Calculated properties

Crystal; Symmetry; Functional; Result
MnAu₃Zn₂; No. 123; r2SCAN; "avg. Bader vol. (Mn) 11.2 Å3; avg. Bader vol. (Au) 20.5 Å3; avg. Bader vol. (Zn) 11.4 Å3"
Sn₃As₂Te₆; No. 166; r2SCAN+rVV10; "avg. Bader vol. (Sn) 24.9 Å3; avg. Bader vol. (As) 22.0 Å3; avg. Bader vol. (Te) 34.9 Å3"
CeHICl; P63mc; r2SCAN+rVV10; "avg. Bader vol. (Ce) 19.6 Å3; avg. Bader vol. (H) 8.4 Å3; avg. Bader vol. (I) 42.5 Å3; avg. Bader vol. (Cl) 31.0 Å3"
Ti₃AuAl₂; No. 65; r2SCAN; "avg. Bader vol. (Ti) 12.2 Å3; avg. Bader vol. (Au) 28.1 Å3; avg. Bader vol. (Al) 16.7 Å3"
Ti₂VPd₉; No. 123; r2SCAN; "avg. Bader vol. (Ti) 9.6 Å3; avg. Bader vol. (V) 10.4 Å3; avg. Bader vol. (Pd) 16.4 Å3"
rhombohedral chromium(III) selenide; -; r2SCAN; "avg. Bader vol. (Cr) 10.7 Å3; avg. Bader vol. (Se) 27.0 Å3"
Tl₃LaY₂Se₆; No. 12; r2SCAN+rVV10; "avg. Bader vol. (Tl) 31.1 Å3; avg. Bader vol. (La) 21.9 Å3; avg. Bader vol. (Y) 15.4 Å3; avg. Bader vol. (Se) 34.9 Å3"
Sr2Zn2Al; Immm; r2SCAN; "avg. Bader vol. (Sr) 22.3 Å3; avg. Bader vol. (Zn) 29.6 Å3; avg. Bader vol. (Al) 28.7 Å3"
Sc₃Zr₃FeTe₂; No. 189; r2SCAN; "avg. Bader vol. (Sc) 13.4 Å3; avg. Bader vol. (Zr) 20.6 Å3; avg. Bader vol. (Fe) 25.5 Å3; avg. Bader vol. (Te) 34.3 Å3"
V₆RuGe; No. 200; r2SCAN; "avg. Bader vol. (V) 11.2 Å3; avg. Bader vol. (Ru) 20.5 Å3; avg. Bader vol. (Ge) 18.4 Å3"
Mn₂CuZn₆; No. 191; r2SCAN; "avg. Bader vol. (Mn) 12.9 Å3; avg. Bader vol. (Cu) 13.7 Å3; avg. Bader vol. (Zn) 14.2 Å3"
Ca₃Mg₇Cu₂; No. 166; r2SCAN; "avg. Bader vol. (Ca) 17.9 Å3; avg. Bader vol. (Mg) 20.8 Å3; avg. Bader vol. (Cu) 48.7 Å3"
CaPtAs₂; No. 10; r2SCAN; "avg. Bader vol. (Ca) 13.8 Å3; avg. Bader vol. (Pt) 25.6 Å3; avg. Bader vol. (As) 23.8 Å3"
Ba₄PtTi₃O₁₂; No. 156; r2SCAN; "avg. Bader vol. (Ba) 21.3 Å3; avg. Bader vol. (Pt) 12.0 Å3; avg. Bader vol. (Ti) 6.9 Å3; avg. Bader vol. (O) 12.4 Å3"
BaPdCl₆; No. 15; r2SCAN+rVV10; "avg. Bader vol. (Ba) 25.2 Å3; avg. Bader vol. (Pd) 12.5 Å3; avg. Bader vol. (Cl) 28.4 Å3"
HfCo₄Rh; No. 216; r2SCAN; "avg. Bader vol. (Hf) 12.4 Å3; avg. Bader vol. (Co) 11.7 Å3; avg. Bader vol. (Rh) 17.3 Å3"
ZrCu₂Zn; No. 216; r2SCAN; "avg. Bader vol. (Zr) 13.8 Å3; avg. Bader vol. (Cu) 14.8 Å3; avg. Bader vol. (Zn) 15.0 Å3"
HfZrGe2; R-3m; r2SCAN; "avg. Bader vol. (Hf) 14.8 Å3; avg. Bader vol. (Zr) 14.9 Å3; avg. Bader vol. (Ge) 25.5 Å3"
Y₂AgTe; No. 63; r2SCAN+rVV10; "avg. Bader vol. (Y) 17.6 Å3; avg. Bader vol. (Ag) 33.1 Å3; avg. Bader vol. (Te) 39.0 Å3"
Cr2Ni6Pt; C2/m; r2SCAN; "avg. Bader vol. (Cr) 9.6 Å3; avg. Bader vol. (Ni) 11.2 Å3; avg. Bader vol. (Pt) 17.3 Å3"
Zr₆IrZn₅; No. 65; r2SCAN; "avg. Bader vol. (Zr) 15.9 Å3; avg. Bader vol. (Ir) 27.2 Å3; avg. Bader vol. (Zn) 19.3 Å3"
NaAc(CN₂)₂; No. 97; r2SCAN; "avg. Bader vol. (Na) 8.9 Å3; avg. Bader vol. (Ac) 21.9 Å3; avg. Bader vol. (C) 5.8 Å3; avg. Bader vol. (N) 16.8 Å3"
Ta₃V₃Rh₂; No. 155; r2SCAN; "avg. Bader vol. (Ta) 15.7 Å3; avg. Bader vol. (V) 11.1 Å3; avg. Bader vol. (Rh) 20.7 Å3"
AgMg₂GeSe₄; No. 121; r2SCAN+rVV10; "avg. Bader vol. (Ag) 24.0 Å3; avg. Bader vol. (Mg) 6.9 Å3; avg. Bader vol. (Ge) 19.5 Å3; avg. Bader vol. (Se) 38.3 Å3"
SrMnCl4; I41/amd; r2SCAN+U+rVV10; "avg. Bader vol. (Sr) 18.5 Å3; avg. Bader vol. (Mn) 14.4 Å3; avg. Bader vol. (Cl) 35.2 Å3"
Sr₂PdPt₃As₄; No. 115; r2SCAN; "avg. Bader vol. (Sr) 17.8 Å3; avg. Bader vol. (Pd) 19.5 Å3; avg. Bader vol. (Pt) 22.9 Å3; avg. Bader vol. (As) 19.0 Å3"
C₁₇H₁₈Br₂N₂O; No. 15; r2SCAN+rVV10; "avg. Bader vol. (C) 9.6 Å3; avg. Bader vol. (H) 6.3 Å3; avg. Bader vol. (O) 17.1 Å3; avg. Bader vol. (N) 11.2 Å3; avg. Bader vol. (Br) 34.1 Å3"
C₁₄H₉BrN₄O; No. 12; r2SCAN+rVV10; "avg. Bader vol. (C) 9.5 Å3; avg. Bader vol. (H) 6.5 Å3; avg. Bader vol. (O) 18.6 Å3; avg. Bader vol. (N) 13.0 Å3; avg. Bader vol. (Br) 38.4 Å3"
Sr₂PdPt₄As₃; No. 115; r2SCAN; "avg. Bader vol. (Sr) 17.6 Å3; avg. Bader vol. (Pd) 18.4 Å3; avg. Bader vol. (Pt) 22.6 Å3; avg. Bader vol. (As) 18.2 Å3"
RbEuP₄O₁₂; No. 14; r2SCAN; "avg. Bader vol. (Rb) 27.0 Å3; avg. Bader vol. (Eu) 14.6 Å3; avg. Bader vol. (P) 2.9 Å3; avg. Bader vol. (O) 15.9 Å3"
SrCa2WO6; R3; r2SCAN; "avg. Bader vol. (Sr) 16.7 Å3; avg. Bader vol. (Ca) 12.3 Å3; avg. Bader vol. (W) 8.8 Å3; avg. Bader vol. (O) 15.4 Å3"
LiCeGe₂; No. 62; r2SCAN; "avg. Bader vol. (Li) 3.6 Å3; avg. Bader vol. (Ce) 22.9 Å3; avg. Bader vol. (Ge) 28.7 Å3"